Computed values

Compound & Symmetry & System & Theory & Result \\
\hline
VNbSe$_4$ & #10 & - & r²SCAN+rVV10 & largest magnetic moment from the spin density integrated over an atomic sphere 1.48 μB \\
PtSrGe$_3$ & #107 & - & optB88-vdW & lowest q = 0 optical phonon frequency ν$_{opt}$ (minus sign if imaginary) 81.03 cm⁻¹ \\
VSnSe$_3$Te & Pm & on the lattice of VPtSe3Te & r²SCAN+D3(BJ) & D(E) averaged from about 0.2 eV below to about 0.2 eV above E$_F$ 0.570 states/eV per atom; degree of spin polarisation around E$_F$ 44.66 %; maximum site-projected spin moment 1.668 μB \\
NiNb2O6 & Pbcn & - & r²SCAN+U & VBM offset between the two spin channels 0.29 eV; conduction band edge splitting ΔE$_c$ between spin channels 0.37 eV \\